DFT-r2SCAN gives rhombohedral Ti3Au2C2Sb (R3m, #160) a unit cell volume (hexagonal axes) of 359.5 Å³ and a number of atoms in the cell of 24. DFT-r2SCAN gives orthorhombic Nb3Co4B7 (Cmcm, #63) a unit cell volume (56 atoms) of 514.1 Å³ and a volume per atom of 9.180 Å³. DFT-PBE gives SrZrSb (I4/mmm) a unit cell volume (12 atoms) of 357.0 Å³ and a volume per atom of 29.75 Å³. DFT-r2SCAN gives Zn4SSe3 (P-6m2) a unit cell volume of 183.0 Å³ and a number of formula units Z of 1. DFT (LDA) gives tetragonal GaAlP2 (P-4m2, #115) a unit cell volume (4 atoms) of 80.32 Å³ and a volume per atom of 20.08 Å³. r2SCAN+SOC gives orthorhombic Rh5Sn3 (Cmmm, #65) a unit cell volume of 255.6 Å³ and a number of formula units Z of 2. rigid-ion Morse (force field) predicts that tetragonal LiScO2 (P4_12_12, #92) has a unit cell volume (16 atoms) of 216.1 Å³ and a volume per atom of 13.51 Å³. DFT-r2SCAN predicts that monoclinic Zn2Sn2As3N (C2, #5) has a unit cell volume (Z = 2) of 346.7 Å³. r2SCAN+rVV10 gives FrHgCl2 (I4mm) a unit cell volume (Z = 4) of 536.0 Å³. DFT-HSE06 predicts that Sn2Ge4Se2TeS3 (Cm) (remark: doubtful: it relaxed to a cell whose proportions differ from the given one's by over 8%) has a unit cell volume of 588.1 Å³ and a number of atoms in the cell of 24. rVV10 predicts that monoclinic In2Sb2TeS5 (Cm, #8) has a unit cell volume of 523.6 Å³ and a number of formula units Z of 2. SevenNet-l3i5 (machine-learned potential) predicts that CrN (P63/mmc) has a unit cell volume of 31.89 Å³ and a number of formula units Z of 2. SevenNet-0+D3(BJ) (machine-learned potential) gives AlGa2As3 (Cm) a unit cell volume (Z = 2) of 274.3 Å³ and a volume per atom of 22.86 Å³. MACE-MPA-0 (machine-learned potential) predicts that trigonal YbMn2Sb2 (P-3m1, #164) (remark: not the ground state) has a unit cell volume of 126.3 Å³, a number of atoms in the cell of 5 and a volume per atom of 25.26 Å³. DFT-r2SCAN predicts that orthorhombic Sc6Ag5 (Immm, #71) has a unit cell volume (Z = 2) of 462.7 Å³. MACE-MPA-0 (machine-learned potential) gives Sr3BPO3 (P63/mmc) a unit cell volume (16 atoms) of 305.2 Å³. DFT-r2SCAN predicts that orthorhombic V2CrC2 (Cmc2_1, #36) has a unit cell volume of 189.0 Å³, a number of atoms in the cell of 20 and a volume per atom of 9.449 Å³. SevenNet-l3i5 (machine-learned potential) gives tetragonal Rh2Pd2SbAs (P4mm, #99) a unit cell volume of 101.1 Å³, a number of formula units Z of 1 and a volume per atom of 16.85 Å³. HSE06+D3(BJ) gives Tl3GaO4Cl4 (Fmm2) a unit cell volume (48 atoms) of 921.0 Å³. DFT-PBEsol gives tetragonal SbGa2AlN4 (P-42m, #111) a unit cell volume (Z = 1) of 102.2 Å³. MACE-MPA-0 (machine-learned potential) predicts that cubic MgNiAgIn (F-43m, #216) has a unit cell volume of 271.5 Å³ and a number of atoms in the cell of 16. PET-MAD-S 1.6 (machine-learned potential) predicts that Zr2GeSb3 (P-4m2) has a unit cell volume (Z = 1) of 136.6 Å³. MACE-MPA-0 (machine-learned potential) predicts that orthorhombic RuCu6Ni2 (Immm, #71) has a unit cell volume of 216.3 Å³ and a number of formula units Z of 2. DFT-PBEsol gives TlGaPBi (Cc) a unit cell volume (Z = 4) of 460.0 Å³.